According to r2SCAN meta-GGA, Ti3Sn11O7 (P21) has a conventional cell volume of 980.7 Å³ and a number of formula units Z of 2. At the r2SCAN+rVV10 level, PbBiAlTe4 (P-3m1, #164) shows a conventional cell volume of 487.5 Å³, a number of atoms in the cell of 14 and a volume per atom of 34.82 Å³. At the r2SCAN meta-GGA level, KSbS2 (C2/c, #15) shows a unit cell volume of 477.3 Å³ and a number of formula units Z of 4. At the r2SCAN+D3 level, Heusler Pd2ZrSn shows a unit cell volume (Z = 4) of 281.9 Å³ and a volume per atom of 17.62 Å³. At the DFT (PBEsol) level, GeAs2S2Te2 (I-4m2, #119) shows a volume of the unit cell (14 atoms) of 316.6 Å³. According to r2SCAN meta-GGA, Er3Ni6Sn5 (Immm) has a cell volume (28 atoms) of 499.8 Å³. At the HSE06 hybrid DFT level, Al2SnO5 (Cmcm, #63) shows a volume of the unit cell of 348.8 Å³ and a number of atoms in the cell of 32. At the r2SCAN meta-GGA level, BeMg3Te4 (P-4m2, #115) shows a unit cell volume (8 atoms) of 245.9 Å³. At the r2SCAN+D3(BJ) level, sulphur (C2/m, #12) shows a cell volume (4 atoms) of 84.95 Å³ and a volume per atom of 21.24 Å³. At the DFT (PBEsol) level, BaZnF2Cl2 (R-3m, #166) shows a conventional cell volume (hexagonal axes) of 414.8 Å³ and a number of atoms in the cell of 18. At the r2SCAN meta-GGA level, MgRuZn3 (P2/m, #10) shows a cell volume (Z = 4) of 290.4 Å³. According to MACE-MPA-0 (machine-learned potential), TaWCo6 (Pmm2, #25) has a unit cell volume of 95.63 Å³, a number of formula units Z of 1 and a volume per atom of 11.95 Å³.